First-principles data

Li2ZnSiTe4 [I-4] by HSE -> total spin moment per formula unit 0.00 μB
MnCu2Ni [P4/mmm] by GGA-PBEsol -> net magnetic moment per formula unit 4.60 μB
VTaGe2 [R-3m] by optB88-vdW (remark: another spin order may be lower) -> magnetic moment 0.76 μB per formula unit
NaPdBr4 [P21/c] by r2SCAN+rVV10 -> total spin moment 0.00 μB per formula unit
ZnInAsSe [Pmn21] by r2SCAN+rVV10 -> total magnetic moment per formula unit 0.00 μB
Bi2HgO2S2 [P-4m2] by r²SCAN -> magnetic moment 0.00 μB/formula unit
CrFe5Zn2 [I4/mmm] by rVV10 (remark: doubtful; another spin order may be lower) -> magnetic moment 5.21 μB per formula unit
Y2MoO3(SeO3)3 [P-1] by r²SCAN -> magnetic moment 0.00 μB/formula unit
AgMnSi3O8 [Pc] by r²SCAN (remark: another spin order may be lower) -> total spin moment 4.00 μB per formula unit
MnFeAlGaF10 [Cm] by GGA-PBEsol (remark: another spin order may be lower) -> total spin moment 9.00 μB per formula unit
MgGa2SiAs4 [I-42m] by r2SCANh -> total spin moment 0.00 μB per formula unit
LiMn3S4F2 [P-3m1] by HSE -> total spin moment 12.0 μB per formula unit
Ta2TeS3 [Imm2] by r²SCAN -> net moment per formula unit 0.00 μB
Ti6CN2 [P42/mnm] by r²SCAN -> net moment per formula unit 0.00 μB
CsAgPuCl5 [C2/c] by r2SCAN+U -> magnetic moment 5.00 μB per formula unit
FeB2 [P6/mmm] by vdW-DF2 (remark: doubtful: it relaxed to a cell whose proportions differ from the given one's by over 8%) -> net magnetic moment per formula unit 0.71 μB
La2Co3RhPt6 [C2/m] by GGA-PBEsol (remark: not the ground state) -> total spin moment per formula unit 5.02 μB
YOs2 [Fd-3m] by r²SCAN -> total spin moment 0.00 μB/formula unit
GaPdMn2N [P4/mmm] by MS-PBEl (remark: not the ground state; doubtful: it relaxed to a cell whose proportions differ from the given one's by over 8%) -> total magnetic moment 6.97 μB per formula unit
Sr4Ti3VO12 [I4/mmm] by r2SCAN+U -> magnetic moment 0.00 μB per formula unit
YTaC2 [R-3m] by r²SCAN -> total spin moment per formula unit 0.00 μB
C15 ZrZn2 [Fd-3m] by GGA-PBE -> net magnetic moment 0.88 μB per formula unit
Na2S4O6·2H2O [C2] by r²SCAN -> net magnetic moment per formula unit 0.00 μB
ZrIr5AuAl3 [P4/mmm] by r²SCAN -> magnetic moment 0.00 μB per formula unit